Calculated properties

tetragonal Na2TlAlS4 in I-4, tetragonal by HSE06 hybrid DFT -> volume of the unit cell (16 atoms) 404.5 Å³
tetragonal SiGe3 in P-4m2, tetragonal by PET-OMAD-S (machine-learned potential) -> volume of the unit cell 87.86 Å³, number of formula units Z 1
δ-AuSn by CHGNet 0.3.0 (machine-learned potential) -> volume of the unit cell (Z = 2) 96.06 Å³, volume per atom 24.01 Å³
hexagonal SrYNi2P2 in P63/mmc, hexagonal by r2SCAN meta-GGA -> volume of the unit cell 219.5 Å³, number of formula units Z 2
monoclinic Cu2CdSnSSe3 in Cm, monoclinic by r2SCAN meta-GGA -> volume of the unit cell (Z = 2) 379.0 Å³
orthorhombic Li3AlH6 in Pnn2, orthorhombic by r2SCAN meta-GGA -> volume of the unit cell 171.0 Å³, number of atoms in the cell 20, volume per atom 8.550 Å³
Zn3AlSb3 in C2/c by r2SCAN+rVV10 -> volume of the unit cell (112 atoms) 2847 Å³
tetragonal Mg2SSe in P-4m2, tetragonal by DFT (PBE) -> volume of the unit cell 99.61 Å³, number of formula units Z 1, volume per atom 24.90 Å³
orthorhombic Cd3Hg2Se4Te in Imm2, orthorhombic by PBE0-1/3 -> volume of the unit cell 600.1 Å³, number of formula units Z 2
monoclinic MgSc5N6 in C2/m, monoclinic by r2SCAN meta-GGA -> volume of the unit cell (Z = 2) 270.7 Å³, volume per atom 11.28 Å³
tetragonal BiO2 in P42/mnm, tetragonal by DFT (PBEsol) -> volume of the unit cell 92.15 Å³, number of atoms in the cell 6
rhombohedral CdSn2As2 in R-3m, rhombohedral by r2SCAN+rVV10 -> volume of the unit cell (hexagonal axes, Z = 3) 363.6 Å³
orthorhombic InAlN2 in Pna21, orthorhombic by DFT (PBEsol) -> volume of the unit cell 203.6 Å³, number of formula units Z 4, volume per atom 12.72 Å³
cubic ZnTe in F-43m, cubic by PET-OMat-S (machine-learned potential) -> volume of the unit cell (8 atoms) 236.3 Å³
monoclinic Pd9Zn3B in P21/c, monoclinic by r2SCAN meta-GGA -> volume of the unit cell 369.2 Å³, number of formula units Z 2, volume per atom 14.20 Å³
orthorhombic TiZr2NbSi4 in Pmm2, orthorhombic by DFT (PBE) -> volume of the unit cell (8 atoms) 134.6 Å³
cubic MgCd3S4 in P-43m, cubic by r2SCAN meta-GGA -> volume of the unit cell 197.4 Å³, number of formula units Z 1
CoSn4 in Ccce by r2SCAN meta-GGA -> volume of the unit cell (20 atoms) 451.5 Å³
monoclinic CoSi in P21/c, monoclinic by DFT (PBEsol) -> volume of the unit cell 84.52 Å³, number of atoms in the cell 8, volume per atom 10.57 Å³
La3RuZn2 in P4/mmm by vdW-DF-cx -> volume of the unit cell (6 atoms) 145.3 Å³
RbCrVCl6 in P-31c by MACE-MPA-0 (machine-learned potential) -> volume of the unit cell (18 atoms) 528.4 Å³
trigonal Ba2SbTe2F3 in P3m1, trigonal by r2SCAN+rVV10 -> volume of the unit cell (8 atoms) 209.8 Å³
tetragonal AgAlSe2 in I4/mcm, tetragonal by PET-MAD-S 1.6 (machine-learned potential) -> volume of the unit cell 348.1 Å³, number of formula units Z 4
tetragonal PuNiSi3 in I4mm, tetragonal by r2SCAN meta-GGA -> volume of the unit cell (10 atoms) 156.7 Å³
hexagonal Nb2Mn3Al in P63/mmc, hexagonal by r2SCAN meta-GGA -> volume of the unit cell 172.0 Å³, number of formula units Z 2
monoclinic LiCr2Te4 in C2/m, monoclinic by DFT (PBE) -> volume of the unit cell 351.8 Å³, number of formula units Z 2
rhombohedral ordered Mg0.5Cd0.5S in R3m, rhombohedral by r2SCAN+rVV10 -> volume of the unit cell (hexagonal axes, 12 atoms) 284.8 Å³
tetragonal KBiW2O8 in I-4, tetragonal by r2SCAN meta-GGA -> volume of the unit cell (24 atoms) 341.7 Å³, volume per atom 14.24 Å³
rhombohedral Na4DySc3Te8 in R-3m, rhombohedral by r2SCAN+rVV10 -> volume of the unit cell (hexagonal axes, 48 atoms) 1396 Å³
CaAg2IrF8 in P2/m by r2SCAN meta-GGA -> volume of the unit cell 167.3 Å³, number of formula units Z 1
Na2AgAsS4 in I-4 by r2SCAN meta-GGA -> volume of the unit cell (16 atoms) 369.2 Å³
RuCo2CuAl4 in R-3m by MACE-MPA-0 (machine-learned potential) -> volume of the unit cell (hexagonal axes) 299.5 Å³, number of formula units Z 3